First-principles data

| Crystal | Symmetry | Method | Result |
|---|---|---|---|
| monoclinic BaCu3Zn9 | C2/m, #12 | DFT (r2SCAN) | volume of the unit cell (26 atoms) 412.6 Å³; volume per atom 15.87 Å³ |
| tetragonal Al3P2As | I-4m2, #119 | PET-OMat-S (machine-learned potential) | volume of the unit cell 260.6 Å³; number of atoms in the cell 12 |
| orthorhombic TiSiS2 | Pmm2, #25 | DFT (LDA) | volume of the unit cell 64.72 Å³; number of atoms in the cell 4; volume per atom 16.18 Å³ |
| hexagonal Ag3Ni2O4 | P6_3/mmc, #194 | DFT (r2SCAN) | volume of the unit cell 208.8 Å³; number of formula units Z 2 |
| rock-salt sodium bromide | Fm-3m, #225 | revPBE | volume of the unit cell (Z = 4) 235.8 Å³; volume per atom 29.47 Å³ |
| monoclinic ZnInGeAs3 | Cm, #8 | DFT (r2SCAN) | volume of the unit cell (Z = 2) 293.5 Å³ |
| monoclinic HfWSi4 | P2/c, #13 | MACE-MPA-0 (machine-learned potential) | volume of the unit cell (12 atoms) 176.3 Å³ |
| monoclinic potassium cyanide | Cc, #9 | PET-OMat-S (machine-learned potential) | volume of the unit cell 286.4 Å³; number of formula units Z 4; volume per atom 23.87 Å³ |
| tetragonal VMo5Al2 | P-4m2, #115 | SOGGA11 | volume of the unit cell 119.9 Å³; number of atoms in the cell 8; volume per atom 14.99 Å³ |
| ottemannite tin sesquisulfide | - | r2SCAN+rVV10 | volume of the unit cell 475.0 Å³; number of atoms in the cell 20 |
| tetragonal Cs2CaH4 | I4/mmm, #139 | r2SCAN+rVV10 | volume of the unit cell (Z = 2) 318.1 Å³; volume per atom 22.72 Å³ |
| monoclinic Rb2NaInCl4 | P2/m, #10 | DFT (r2SCAN) | volume of the unit cell (8 atoms) 253.9 Å³ |
| trigonal NbZr2CN2 | P3m1, #156 | DFT (r2SCAN) | volume of the unit cell (Z = 1) 71.73 Å³ |
| trigonal HfTi2CN2 | P-3m1, #164 | DFT-PBEsol | volume of the unit cell (Z = 1) 61.70 Å³ |
| orthorhombic SnSiO4 | Cmmm, #65 | DFT-PBEsol | volume of the unit cell 119.1 Å³; number of atoms in the cell 12 |
| orthorhombic La4Mn5As8 | Amm2, #38 | DFT-PBE | volume of the unit cell (34 atoms) 705.8 Å³ |
| tetragonal Ti4CBi2 | I4/mmm, #139 | DFT (r2SCAN) | volume of the unit cell 261.2 Å³; number of formula units Z 2 |
| orthorhombic HfNb3S8 | Cmmm, #65 | DFT-PBE | volume of the unit cell (24 atoms) 504.5 Å³ |
| trigonal YSi3O | P-3m1, #164 | DFT (r2SCAN) | volume of the unit cell 367.6 Å³; number of formula units Z 4 |
| orthorhombic Pr2SeS2 | Pnma, #62 | HSE06+D3 | volume of the unit cell (20 atoms) 481.8 Å³ |
| tetragonal La2ZnGa | P4/mmm, #123 | WC | volume of the unit cell (4 atoms) 101.9 Å³; volume per atom 25.47 Å³ |
| In3GaSb4 | P3m1 | PET-OMAD-S (machine-learned potential) | volume of the unit cell (8 atoms) 264.6 Å³ |
| hexagonal AlTi3N5 | P6_3/mmc, #194 | DFT (r2SCAN) | volume of the unit cell 196.4 Å³; number of atoms in the cell 18 |
| monoclinic BaAuSbSe3 | P2_1/m, #11 | r2SCAN+rVV10 | volume of the unit cell (12 atoms) 330.4 Å³ |
| tetragonal YAlSi | P4/nmm, #129 | rev-vdW-DF2 | volume of the unit cell 116.5 Å³; number of atoms in the cell 6 |
| orthorhombic Fe2Mo3O8 | Cmc2_1, #36 | r2SCAN+U | volume of the unit cell (52 atoms) 586.0 Å³; volume per atom 11.27 Å³ |
| rhombohedral La2Mg3Zn3 | R3m, #160 | DFT (r2SCAN) | volume of the unit cell (hexagonal axes) 551.3 Å³; number of formula units Z 3 |
| Dy2CrGeO8 | I-4m2 | DFT (r2SCAN) | volume of the unit cell 315.6 Å³; number of atoms in the cell 24 |
| tetragonal Sr4PbTe5 | I4/m, #87 | SevenNet-l3i5 (machine-learned potential) | volume of the unit cell 756.0 Å³; number of atoms in the cell 20 |
| hexagonal YScB4 | P6/mmm, #191 | DFT (r2SCAN) | volume of the unit cell 66.36 Å³; number of atoms in the cell 6 |
| cubic Ti3Hg | Pm-3m, #221 | RPBE | volume of the unit cell (Z = 1) 72.85 Å³ |
| trigonal Ta2MoSe4Te2 | P3m1, #156 | rVV10 | volume of the unit cell 222.4 Å³; number of atoms in the cell 9 |